Formula  Symmetry  System  Method  Remark  Result
AgInGeS4  I-4, #82  -  r²SCAN+rVV10 and r²SCAN  -  electron Frohlich coupling 0.729; electron polaron binding 20 meV; electron polaron mass 0.29 m_e; hole Frohlich coupling 1.79; hole polaron binding 50 meV; mean longitudinal polar phonon 28 meV
CsLiMgS2  I-4m2, #119  -  r²SCAN+rVV10  -  elastic constant (C11) 70.3 GPa; elastic constant (C12) 12.0 GPa; elastic constant (C13) 17.9 GPa; elastic constant (C33) 45.3 GPa; elastic constant (C44) 16.3 GPa; elastic constant (C66) 26.6 GPa
ordered CuAlSe0.5S1.5  C2, #5  +2% uniaxial strain along [010]  r2SCAN meta-GGA  -  volume 19 Å³/atom
SrTe  P63/mmc  at 3 GPa  r2SCAN meta-GGA  -  lowest optical phonon at the zone centre (negative if imaginary) 90.04 cm⁻¹
GaAlPAs  R3m  -1% uniaxial strain along [0001]  DFT-LDA  -  volume 21 Å³/atom
NdCo2Ge2  I4/mmm, #139  -  r2SCAN meta-GGA  4f moments left out  log moment slope with log volume 2.54; hydrostatic bulk modulus 113 GPa
LaAg2BiO2Se2  P4mm, #99  -  GGA-PBEsol  -  bulk modulus 79 GPa
Ba3SrCa4Sn2Si2  Pm  1 + 1 superlattice  PET-OMat-S (machine-learned potential)  -  volume 35 Å³/atom
HfOS  P2_13, #198  -  r2SCAN meta-GGA  -  strongest infrared line 525 cm-1; strongest infrared line's intensity 1346 km/mol; total infrared intensity 2639 km/mol; highest polar longitudinal frequency 633 cm-1
CsAg2AtCl2  P21/m  -  r²SCAN+rVV10  -  field gradient Vzz (Cs) 3.53 ×10²¹ V/m²; field gradient's asymmetry (Cs) 0.47; quadrupole coupling size (Cs) 0.293 MHz; highest NQR line (Cs) 0.061 MHz; field gradient Vzz (Ag) 3.06 ×10²¹ V/m²; field gradient's asymmetry (Ag) 0.23
La7SnCl12  R-3, #148  -  r²SCAN+rVV10  -  field gradient Vzz (Sn) 5.15 ×10²¹ V/m²; field gradient's asymmetry (Sn) 0.00
La2AgAlS5  Cmc21  -  r2SCAN meta-GGA  -  elastic constant (C44) 21.1 GPa; elastic constant (C55) 42.6 GPa; elastic constant (C66) 32.7 GPa
Sr2Au3Ge  R-3m  -  optB88-vdW  -  density of states within about 0.2 eV of the Fermi level 0.405 states/eV per atom
Cs2KRhCl6  Fm-3m, #225  -  HISS+SOC  -  computed smallest direct gap 4.296 eV; hole mass (harmonic mean over directions) 4.531 m_e
Pm-3m YMg(100)/P6_3mc GaN(11-20) interface  -  -  r²SCAN+rVV10  this method failed a lab check: work of separation  work of separation 3.49 J/m²
Nb2NiP  P2_1/m, #11  -  r2SCAN meta-GGA  -  mean interband ε2 from 800 to 2500 nm 33
ordered In0.25Al0.75N  I-42m, #121  -  r2SCAN meta-GGA  -  formation energy -1.2 eV/atom
La7Sn3N2  Cmmm  119Sn Mössbauer spectrum  r2SCAN meta-GGA  -  mean isomer shift against CaSnO3 or SnO2 1.86 mm/s
amorphous Ge32As13Te55 (at.%)  -  -  r²SCAN+rVV10  a learned potential made the glass  density 5.369 g/cm³; Young's modulus 23.787 GPa; mean coordination 2.776; mean bond length 2.642 Å; formation energy 0.064 eV/atom
YSc4N5  R-3m, #166  -  r2SCAN meta-GGA  -  density 4.68 g/cm³; energy above competing phases 40 meV/atom; cohesive energy 6.51 eV/atom
CaSb2F12  C2, #5  -  r²SCAN and r²SCAN+rVV10  -  refractive indices for light polarised (at θ = 64° from z and φ = 0° from x) 1.440; refractive indices for light polarised (along b) 1.440; refractive indices for light polarised (at θ = 26° from z and φ = 180° from x) 1.444
AsP3  Pm  -  r²SCAN+rVV10 shifted to the HSE06 gap  -  refractive index at 589 nm (at 21° from c) 3.39; refractive index at 589 nm (at 35° from a) 3.85; refractive index at 589 nm (along b) 4.02
C15 Laves phase BaPd2  Fd-3m, #227  (100)-oriented surface, terminated by half a layer of Pd over Ba  r2SCAN meta-GGA  -  outer atoms move out from slab middle (Pd) -0.27 Å
CsTlIn2Cl4  P2/m, #10  -  GGA-PBEsol  -  formation energy -1.1 eV/atom
TlPt2Se3  P-3m1  -  r²SCAN+rVV10  -  density 9.95 g/cm³; energy above competing phases -63 meV/atom; cohesive energy 4.25 eV/atom
Ca3Zn  Cmcm, #63  Zn_i (q = 0) defect, 24-atom cell, Ca-rich  HSE06 hybrid DFT  doubtful: it includes the strain energy of another functional's geometry  formation energy 0.6 eV
Fm-3m Rb2Se(110)/R3m BaTiO3(11-20) interface  -  -  r²SCAN+rVV10  -  work of separation 0.79 J/m²; shortest distance across 2.78 Å; interface dipole -1.08 eV
MgGeN2  I-42d, #122  Ge_N defect  r²SCAN with HSE06 band edges  -  transition level above valence band (+3/+1) 0.90 eV; transition level below conduction band (+3/+1) 3.06 eV; transition level above valence band (+1/0) 1.61 eV; transition level below conduction band (+1/0) 2.35 eV; transition level above valence band (0/-1) 2.79 eV; transition level below conduction band (0/-1) 1.17 eV
AgZn7  Fm-3m, #225  -  r2SCAN meta-GGA  -  states at the Fermi level per eV per atom of its element (Ag 4d) 0.067; states at the Fermi level per eV per atom of its element (Zn 3d) 0.010
Au2O(SeO3)2  Pba2, #32  -  r2SCAN meta-GGA  signs depend on the cell's orientation  second-harmonic coefficient (d32) 3.78 pm/V; second-harmonic coefficient (d31) 3.32 pm/V; second-harmonic coefficient (d33) 1.36 pm/V
Ti2SO2  C2, #5  -  GGA-PBEsol  -  bulk modulus 128 GPa
K3MnCrO8  R3m, #160  O_i defect, in equilibrium with the phases into which the crystal would decompose  r²SCAN with HSE06 band edges  -  formation energy with Fermi level at valence band top (charge +2) 0.31 eV; formation energy with Fermi level at valence band top (charge +1) 0.17 eV; formation energy with Fermi level at valence band top (charge 0) 1.06 eV; formation energy with Fermi level at valence band top (charge -1) 3.73 eV